r2SCAN meta-GGA gives Cu2HgSiSe4 (space group Pmn2_1, #31) a Vzz at the Cu nucleus of 1.14 ×10²¹ V/m², an electric field gradient asymmetry η at the copper nucleus of 0.77, a magnitude of CQ(Cu) of 6.04 MHz, a highest nuclear quadrupole resonance frequency of copper of 3.31 MHz and a Vzz at the Si nucleus of 0.22 ×10²¹ V/m².
r2SCAN meta-GGA gives TaPtGe (space group Pnma, #62) a Vzz at the Ta nucleus of 4.10 ×10²¹ V/m², a magnitude of CQ(Ta) of 314 MHz, a highest nuclear quadrupole resonance frequency of tantalum of 66.1 MHz and a Vzz at the Ge nucleus of 1.70 ×10²¹ V/m².
r2SCAN+rVV10 gives BaCuMgTe3 (space group Cmcm, #63) a Vzz at the Ba nucleus of 2.38 ×10²¹ V/m², an electric field gradient asymmetry η at the barium nucleus of 0.57, a magnitude of CQ(Ba) of 13.6 MHz, a highest nuclear quadrupole resonance frequency of barium of 7.15 MHz, a Vzz at the Cu nucleus of 0.91 ×10²¹ V/m² and an electric field gradient asymmetry η at the copper nucleus of 0.02.
r2SCAN meta-GGA predicts that Rh2IrZn (space group P4/mmm, #123) has a Vzz at the Rh nucleus of 1.89 ×10²¹ V/m², an electric field gradient asymmetry η at the rhodium nucleus of 0.00, a Vzz at the Zn nucleus of -2.62 ×10²¹ V/m², an electric field gradient asymmetry η at the zinc nucleus of 0.00, a magnitude of CQ(Zn) of 7.74 MHz and a highest nuclear quadrupole resonance frequency of zinc of 2.32 MHz.
r2SCAN+rVV10 predicts that Tl2ZrSeS2 (space group P21/m) has a Vzz at the Zr nucleus of 1.40 ×10²¹ V/m², an electric field gradient asymmetry η at the zirconium nucleus of 0.16, a magnitude of CQ(Zr) of 5.96 MHz, a highest nuclear quadrupole resonance frequency of zirconium of 1.78 MHz, a Vzz at the Se nucleus of 9.42 ×10²¹ V/m² and an electric field gradient asymmetry η at the selenium nucleus of 0.31.
r2SCAN meta-GGA predicts that BaPdZn2Ga (space group Imm2) has a Vzz at the Ba nucleus of -5.44 ×10²¹ V/m², an electric field gradient asymmetry η at the barium nucleus of 0.01, a magnitude of CQ(Ba) of 31.0 MHz, a highest nuclear quadrupole resonance frequency of barium of 15.5 MHz, a Vzz at the Pd nucleus of 7.10 ×10²¹ V/m² and an electric field gradient asymmetry η at the palladium nucleus of 0.11.
r2SCAN+U gives Na2InPuI6 (space group R3, #146) a Vzz at the In nucleus of 0.80 ×10²¹ V/m², an electric field gradient asymmetry η at the indium nucleus of 0.28, a magnitude of CQ(In) of 15.0 MHz and a highest nuclear quadrupole resonance frequency of indium of 2.48 MHz.
r2SCAN meta-GGA gives CsAg2HfF8 (space group C2/m, #12) a Vzz at the Cs nucleus of -14.8 ×10²¹ V/m², an electric field gradient asymmetry η at the cesium nucleus of 0.12, a magnitude of CQ(Cs) of 1.23 MHz, a highest nuclear quadrupole resonance frequency of cesium of 0.262 MHz, a Vzz at the Ag nucleus of 8.34 ×10²¹ V/m² and an electric field gradient asymmetry η at the silver nucleus of 0.39.
r2SCAN+rVV10 predicts that CsTlBeBr4 (space group P2_1/m, #11) has a Vzz at the Be nucleus of 0.077 ×10²¹ V/m², an electric field gradient asymmetry η at the beryllium nucleus of 0.09, a magnitude of CQ(Be) of 0.098 MHz and a highest nuclear quadrupole resonance frequency of beryllium of 0.049 MHz.
r2SCAN meta-GGA gives Li2BeSiO4 (space group Pc) a Vzz at the Be nucleus of -0.024 ×10²¹ V/m², an electric field gradient asymmetry η at the beryllium nucleus of 0.96, a magnitude of CQ(Be) of 0.030 MHz, a highest nuclear quadrupole resonance frequency of beryllium of 0.017 MHz, a Vzz at the Si nucleus of -0.34 ×10²¹ V/m² and an electric field gradient asymmetry η at the silicon nucleus of 0.80.
r2SCAN meta-GGA predicts that Cu3Ag (space group P-1, #2) has a Vzz at the Ag nucleus of 1.10 ×10²¹ V/m² and an electric field gradient asymmetry η at the silver nucleus of 0.26.
r2SCAN meta-GGA predicts that Pt7InGe2Bi2 (space group I4/mmm, #139) has a Vzz at the In nucleus of 0.84 ×10²¹ V/m², an electric field gradient asymmetry η at the indium nucleus of 0.00, a magnitude of CQ(In) of 15.7 MHz, a highest nuclear quadrupole resonance frequency of indium of 2.62 MHz, a Vzz at the Ge nucleus of -9.05 ×10²¹ V/m² and an electric field gradient asymmetry η at the germanium nucleus of 0.00.
r2SCAN meta-GGA gives BaY2Rh9 (space group R-3m, #166) a Vzz at the Ba nucleus of 2.18 ×10²¹ V/m², an electric field gradient asymmetry η at the barium nucleus of 0.00, a magnitude of CQ(Ba) of 12.4 MHz, a highest nuclear quadrupole resonance frequency of barium of 6.21 MHz, a Vzz at the Y nucleus of 3.30 ×10²¹ V/m² and an electric field gradient asymmetry η at the yttrium nucleus of 0.00.
r2SCAN meta-GGA predicts that La2Ag4Zn5 (space group Fmmm, #69) has a Vzz at the La nucleus of 8.64 ×10²¹ V/m², an electric field gradient asymmetry η at the lanthanum nucleus of 0.05, a magnitude of CQ(La) of 43.1 MHz, a highest nuclear quadrupole resonance frequency of lanthanum of 9.22 MHz, a Vzz at the Ag nucleus of -6.55 ×10²¹ V/m² and an electric field gradient asymmetry η at the silver nucleus of 0.23.
r2SCAN+rVV10 gives W2SeS3 (space group Pm, #6) a Vzz at the Se nucleus of -7.34 ×10²¹ V/m² and an electric field gradient asymmetry η at the selenium nucleus of 0.18.
r2SCAN meta-GGA gives TaNb3Mn8 (space group P1) a Vzz at the Ta nucleus of 4.48 ×10²¹ V/m², an electric field gradient asymmetry η at the tantalum nucleus of 0.72, a magnitude of CQ(Ta) of 343 MHz and a highest nuclear quadrupole resonance frequency of tantalum of 69.5 MHz.